Computed values

Q: What does r2SCAN meta-GGA give for Zr2NiAl3 (P63/mmc)?
A: The bulk modulus is 130 GPa.

Task: estimate the r2SCAN meta-GGA result for Sr2Mg2Ga (C2/c).
Answer: bulk modulus 28 GPa

Q: What does DFT (PBEsol) give for cubic NbRhCoCu (F4̄3m, No. 216)?
A: The bulk modulus is 235 GPa.

Task: estimate the r2SCAN meta-GGA result for La3Mg2Au2Si4 (Immm).
Answer: bulk modulus 83 GPa

Q: What does r²SCAN+rVV10 give for tetragonal Sn₃AsSe₂ (I4/mmm, No. 139)?
A: The bulk modulus is 58 GPa.

Task: estimate the r2SCAN meta-GGA result for monoclinic CsUO₃F (P2₁/m, No. 11).
Answer: bulk modulus 33 GPa

Q: What does r2SCAN meta-GGA give for tetragonal MnPd₄Al₅ (P4/mmm, No. 123)?
A: The bulk modulus is 148 GPa.

Task: estimate the r2SCAN meta-GGA result for tetragonal GdCuAl₃ (I4mm, No. 107).
Answer: bulk modulus 92 GPa

Task: estimate the r2SCAN meta-GGA result for SrPd2Au3 (P6/mmm).
Answer: bulk modulus 114 GPa

Q: What does r²SCAN+rVV10 give for NiAs-type TiAs (P63/mmc)?
A: The bulk modulus is 128 GPa.

Task: estimate the r2SCAN meta-GGA result for rhombohedral Y₂AuAl₆Ge₄ (R3̄m, No. 166).
Answer: bulk modulus 87 GPa

Q: What does DFT (PBEsol) give for orthorhombic CsAgO₂ (Pmmm, No. 47)?
A: The bulk modulus is 46 GPa.

Q: What does r2SCAN meta-GGA give for orthorhombic Zn₂TiON₂ (Cmc2₁, No. 36)?
A: The bulk modulus is 131 GPa.

Task: estimate the BEEF-vdW result for rock-salt MgS (Fm-3m).
Answer: bulk modulus 74 GPa
Experiment gives it a bulk modulus of 78.9 GPa.

Task: estimate the r²SCAN+rVV10 result for As2SeS2 (P21/c).
Answer: bulk modulus 21 GPa

Task: estimate the SevenNet-l3i5 (machine-learned potential) result for YAsO (Imm2).
Answer: bulk modulus 87 GPa

Task: estimate the HSE06+D3(BJ) result for triclinic SbP₃O₄F₄ (P1, No. 1).
Answer: bulk modulus 15 GPa

Task: estimate the r2SCAN meta-GGA result for monoclinic AgNpSe₂ (P2₁/c, No. 14).
Answer: bulk modulus 61 GPa

Task: estimate the DFT (PBEsol) result for tetragonal TaNbRu₄Cu₂ (I4/mmm, No. 139).
Answer: bulk modulus 264 GPa

Task: estimate the r2SCAN meta-GGA result for orthorhombic Tb₃Pt₄Si₄ (Immm, No. 71).
Answer: bulk modulus 136 GPa

Task: estimate the r2SCAN meta-GGA result for orthorhombic Ba₄Pd₃Zn (Pmm2, No. 25).
Answer: bulk modulus 27 GPa

Task: estimate the r2SCAN meta-GGA result for tetragonal Ti₃VPt₁₂ (P4/mmm, No. 123).
Answer: bulk modulus 254 GPa

Task: estimate the DFT (PBEsol) result for hexagonal LiTaO₂ (P6₃/mmc, No. 194).
Answer: bulk modulus 173 GPa

Task: estimate the r2SCAN meta-GGA result for Ti3Nb3Sb2 (R32).
Answer: bulk modulus 152 GPa

Task: estimate the r2SCAN meta-GGA result for Er2CuB4O10 (P21/c).
Answer: bulk modulus 209 GPa

Q: What does r2SCAN meta-GGA give for hexagonal EuAu₅ (P6/mmm, No. 191)?
A: The bulk modulus is 109 GPa.

Task: estimate the r2SCAN meta-GGA result for hexagonal YMgZn₂ (P6₃/mmc, No. 194).
Answer: bulk modulus 65 GPa

Q: What does r2SCAN meta-GGA give for hexagonal Sc₃Ti₄ (P6₃/m, No. 176)?
A: The bulk modulus is 75 GPa.

Task: estimate the r2SCAN meta-GGA result for Y2GaGe2 (P4/mbm).
Answer: bulk modulus 74 GPa

Q: What does r2SCAN meta-GGA give for hexagonal Ca₃AuIn₃Sn₂ (P6̄2m, No. 189)?
A: The bulk modulus is 52 GPa.

Task: estimate the r2SCAN meta-GGA result for tetragonal Dy₂O₂Te (I4/mmm, No. 139).
Answer: bulk modulus 89 GPa

Task: estimate the r2SCAN meta-GGA result for orthorhombic In₂SnO₅ (Cmcm, No. 63).
Answer: bulk modulus 161 GPa